DFT results

Within GGA-PBE, SnGeSi2O8 (C2, monoclinic) is found to have a cell volume V of 389.6 Å³ and a number of formula units Z of 2.
Within r²SCAN, TiHfCAs (P-6m2) is found to have a cell volume V (Z = 2) of 116.8 Å³ and a volume per atom of 14.60 Å³.
A15 Mo3Sn (Pm-3n) was studied in HSE06, where its cell volume V (8 atoms) equals 130.5 Å³.
hexagonal zinc sulfide was studied in PBE+D3, where its cell volume V (4 atoms) equals 77.80 Å³.
Within r²SCAN, Ba3Ag2Zn (P4/mmm) is found to have a cell volume V of 204.5 Å³, a number of formula units Z of 1 and a volume per atom of 34.09 Å³.
Sr3ZnTa2O9 (P-3m1) was studied in MACE-MPA-0+D3(BJ) (machine-learned potential), where its cell volume V equals 196.9 Å³, its number of formula units Z equals 1 and its volume per atom equals 13.13 Å³.
Co8Ir15Zn9 (P-6m2) was studied in r²SCAN, where its cell volume V equals 425.9 Å³ and its number of atoms in the cell equals 32.
W3MoS8 (P-6m2, hexagonal) was studied in rVV10, where its cell volume V equals 223.0 Å³ and its number of formula units Z equals 1.
Within LDA, In3AlP3Sb (R3m, rhombohedral) is found to have a cell volume V (hexagonal axes, 24 atoms) of 615.2 Å³.
Within PET-OMat-S (machine-learned potential), Ti2Ga (P63/mmc) is found to have a cell volume V of 97.22 Å³ and a number of formula units Z of 2.
Within GGA-PBEsol, InVO3 (Pnma, orthorhombic) is found to have a cell volume V of 213.0 Å³ and a number of formula units Z of 4.
LaSc2InN (P4/mmm) was studied in AM05, where its cell volume V equals 103.7 Å³ and its number of atoms in the cell equals 5.
Within r²SCAN, cattierite (cobalt disulfide) is found to have a cell volume V of 169.3 Å³ and a number of atoms in the cell of 12.
Within MACE-MPA-0 (machine-learned potential), InSn (P4/mmm) (remark: doubtful: it relaxed to a cell whose proportions differ from the given one's by over 8%) is found to have a cell volume V (2 atoms) of 54.75 Å³ and a volume per atom of 27.37 Å³.
Nb2Ga (I4/mmm, tetragonal) was studied in N12, where its cell volume V (6 atoms) equals 101.2 Å³ and its volume per atom equals 16.86 Å³.
Within r²SCAN, La2Ni5C3 (P4/mbm, tetragonal) is found to have a cell volume V of 275.4 Å³ and a number of formula units Z of 2.
Within TM, LaTiNO2 (I2_12_12_1, orthorhombic) is found to have a cell volume V (20 atoms) of 246.5 Å³ and a volume per atom of 12.32 Å³.
InAl4Sb5 (Cm, monoclinic) was studied in LDA, where its cell volume V equals 587.9 Å³ and its number of atoms in the cell equals 20.
Within PET-OMat-S (machine-learned potential), Pb3SnSe2Te2 (Cm) is found to have a cell volume V of 515.8 Å³ and a number of atoms in the cell of 16.
scheelite-type yttrium orthovanadate was studied in r²SCAN, where its cell volume V (24 atoms) equals 283.4 Å³.
Within HSE06, KAg3CdC6N6 (P312, trigonal) is found to have a cell volume V (17 atoms) of 368.6 Å³ and a volume per atom of 21.68 Å³.
Within PET-MAD-S 1.6 (machine-learned potential), InGaNSb (R3m) (remark: doubtful: it relaxed to a cell whose proportions differ from the given one's by over 8%) is found to have a cell volume V (hexagonal axes, 24 atoms) of 509.8 Å³.
Within r2SCAN+D3(BJ), NbTa4Mo4 (Imm2, orthorhombic) is found to have a cell volume V of 298.4 Å³, a number of atoms in the cell of 18 and a volume per atom of 16.58 Å³.
Within r2SCAN+U, Cs2LiCeI6 (Fm-3m, cubic) is found to have a cell volume V (Z = 4) of 1816 Å³ and a volume per atom of 45.41 Å³.